Simulation summary

Task: estimate the r2SCAN result for Sm₂CoC (No. 71).
Answer: cell volume V (Z = 2) 175.4 Å³

Q: What does r2SCAN+rVV10 give for Te₂₄O₄₉ (No. 1)?
A: The cell volume V (73 atoms) is 1110 Å³.

Task: estimate the SevenNet-0 (machine-learned potential) result for HfTa₃O₈ (No. 148).
Answer: cell volume V (hexagonal axes, 36 atoms) 405.8 Å³ and volume per atom 11.27 Å³

Q: What does r2SCAN give for ScIr2Ga3 (Cmcm)?
A: The cell volume V is 397.0 Å³ and the number of atoms in the cell is 24.

Task: estimate the PET-OMAD-S (machine-learned potential) result for ZrWN2 (P-6m2).
Answer: cell volume V (4 atoms) 43.08 Å³ and volume per atom 10.77 Å³

Task: estimate the PET-OMat-S (machine-learned potential) result for NiCuGa₂ (No. 119).
Answer: cell volume V (Z = 2) 104.5 Å³

Q: What does r2SCAN+rVV10 give for KCo2TeO6 (P6322)?
A: The cell volume V is 285.2 Å³ and the number of atoms in the cell is 20.

Task: estimate the r2SCAN result for AgAu₃Sn₃ (No. 148).
Answer: cell volume V (hexagonal axes) 993.7 Å³ and number of formula units Z 6

Task: estimate the MS0 result for TaNbN₂ (No. 36).
Answer: cell volume V 171.9 Å³, number of formula units Z 4 and volume per atom 10.75 Å³

Q: What does PBEsol give for HfPd₉Si₂ (No. 123)?
A: The cell volume V (12 atoms) is 173.4 Å³.

Task: estimate the PBEsol result for ordered CsI₀.₅Br₀.₅ (No. 123).
Answer: cell volume V (4 atoms) 206.8 Å³

Q: What does r2SCAN+rVV10 give for Ba2MnSnTe5 (Cmc21)?
A: The cell volume V is 1274 Å³ and the number of formula units Z is 4.

Task: estimate the PBE result for TiTaNb5N7 (Cm).
Answer: cell volume V 300.3 Å³ and number of formula units Z 2

Q: What does r2SCAN+rVV10 give for Zn₃BeTe₄ (No. 215)?
A: The cell volume V is 213.0 Å³ and the number of atoms in the cell is 8.

Q: What does SevenNet-0+D3(BJ) (machine-learned potential) give for H₈PNF₂ (No. 216)?
A: The cell volume V (48 atoms) is 312.8 Å³.

Task: estimate the PBEsol result for WZn₇ (No. 225).
Answer: cell volume V (Z = 4) 451.5 Å³

Task: estimate the HSE06 result for MnGe₇O₁₆ (No. 71).
Answer: cell volume V (48 atoms) 444.5 Å³ and volume per atom 9.260 Å³

Q: What does r2SCAN+D4 give for Ba₂AuP (No. 160)?
A: The cell volume V (hexagonal axes, Z = 3) is 435.8 Å³.

Task: estimate the r2SCAN result for Cu2CoAlO4 (P-3m1).
Answer: cell volume V (Z = 1) 78.64 Å³ and volume per atom 9.830 Å³

Q: What does r2SCAN+rVV10 give for KCu₂O₄ (No. 12)?
A: The cell volume V is 204.1 Å³ and the number of atoms in the cell is 14.

Q: What does r2SCAN give for Cu₄Pd₁₂S₇ (No. 217)?
A: The cell volume V is 700.1 Å³ and the number of atoms in the cell is 46.

Task: estimate the r2SCAN result for FeO2 (R3).
Answer: cell volume V (hexagonal axes, Z = 9) 268.1 Å³

Task: estimate the MACE-MPA-0 (machine-learned potential) result for Rb₂Cu₂Ti₂PN₃ (No. 42).
Answer: cell volume V (40 atoms) 757.3 Å³

Task: estimate the PBEsol result for BeHgCuSe3 (Imm2).
Answer: cell volume V 255.5 Å³ and number of atoms in the cell 12